TiPtAl (P-62c) was studied in r2SCAN meta-GGA, where its electrons per atom (filled shells, Ti 3d) equals 2.8, its band centre from the Fermi level (filled shells, Ti 3d) equals -2.03 eV, its electrons per atom (filled shells, Pt 5d) equals 8.9, its band centre from the Fermi level (filled shells, Pt 5d) equals -4.35 eV, its electrons per atom (filled shells, Al 3p) equals 2.4 and its band centre from the Fermi level (filled shells, Al 3p) equals -3.42 eV.
Zn4Pd4Ti3 (Immm) was studied in r2SCAN meta-GGA, where its electrons per atom (filled shells, Ti 3d) equals 2.9, its band centre from the Fermi level (filled shells, Ti 3d) equals -2.16 eV, its electrons per atom (filled shells, Pd 4d) equals 9.3, its band centre from the Fermi level (filled shells, Pd 4d) equals -3.93 eV, its electrons per atom (filled shells, Zn 3d) equals 10 and its band centre from the Fermi level (filled shells, Zn 3d) equals -7.76 eV.
Within r2SCAN meta-GGA, Pd4MoNb (Pmmm) is found to have an electrons per atom (filled shells, Nb 4d) of 4.1, a band centre from the Fermi level (filled shells, Nb 4d) of -2.62 eV, an electrons per atom (filled shells, Mo 4d) of 5.1, a band centre from the Fermi level (filled shells, Mo 4d) of -2.63 eV, an electrons per atom (filled shells, Pd 4d) of 9.2 and a band centre from the Fermi level (filled shells, Pd 4d) of -3.53 eV.
Within r2SCAN meta-GGA, CuIrY (Imma) is found to have an electrons per atom (filled shells, Y 4d) of 2.2, a band centre from the Fermi level (filled shells, Y 4d) of -2.86 eV, an electrons per atom (filled shells, Ir 5d) of 8.1, a band centre from the Fermi level (filled shells, Ir 5d) of -2.75 eV, an electrons per atom (filled shells, Cu 3d) of 9.7 and a band centre from the Fermi level (filled shells, Cu 3d) of -3.26 eV.
Within r2SCAN+U, Mn3Fe3(PO4)4 (P21) is found to have an electrons per atom (filled shells, O 2p) of 5.1 and a band centre from the valence band top (filled shells, O 2p) of -4.38 eV.
Within r2SCAN meta-GGA, CuRh5La8 (I-4) is found to have an electrons per atom (filled shells, Cu 3d) of 9.7 and a band centre from the Fermi level (filled shells, Cu 3d) of -3.41 eV.
Within r2SCAN+rVV10, PdCsHCl6 (P-1) is found to have an electrons per atom (filled shells, Cl 3p) of 5.4 and a band centre from the valence band top (filled shells, Cl 3p) of -1.80 eV.
Al2RhTi6 (P-62m) was studied in r2SCAN meta-GGA, where its electrons per atom (filled shells, Ti 3d) equals 2.9, its band centre from the Fermi level (filled shells, Ti 3d) equals -1.30 eV, its electrons per atom (filled shells, Rh 4d) equals 8.3, its band centre from the Fermi level (filled shells, Rh 4d) equals -3.49 eV, its electrons per atom (filled shells, Al 3p) equals 2.6 and its band centre from the Fermi level (filled shells, Al 3p) equals -2.33 eV.
Within r2SCAN+rVV10, C5H8N10 (P21) is found to have an electrons per atom (filled shells, C 2p) of 2.2, a band centre from the valence band top (filled shells, C 2p) of -5.32 eV, an electrons per atom (filled shells, H 1s) of 0.5, a band centre from the valence band top (filled shells, H 1s) of -7.12 eV, an electrons per atom (filled shells, N 2p) of 3.6 and a band centre from the valence band top (filled shells, N 2p) of -4.13 eV.
Within r2SCAN+U, KTl2PuCl6 (P21/c) is found to have an electrons per atom (filled shells, K 3p) of 6.0, a band centre from the valence band top (filled shells, K 3p) of -12.79 eV, an electrons per atom (filled shells, Tl 6s) of 1.9, a band centre from the valence band top (filled shells, Tl 6s) of -3.90 eV, an electrons per atom (filled shells, Tl 6p) of 0.6 and an electrons per atom (filled shells, Pu 6d) of 1.8.
ZnAgMg6 (I4/mmm) was studied in r2SCAN meta-GGA, where its electrons per atom (filled shells, Ag 4d) equals 9.9, its band centre from the Fermi level (filled shells, Ag 4d) equals -5.64 eV, its electrons per atom (filled shells, Zn 3d) equals 10 and its band centre from the Fermi level (filled shells, Zn 3d) equals -7.73 eV.
Within r2SCAN meta-GGA, Ac2Al2Ge (Cmcm) is found to have an electrons per atom (filled shells, Ge 4s) of 1.3, a band centre from the Fermi level (filled shells, Ge 4s) of -8.51 eV, an electrons per atom (filled shells, Ge 4p) of 2.9 and a band centre from the Fermi level (filled shells, Ge 4p) of -2.36 eV.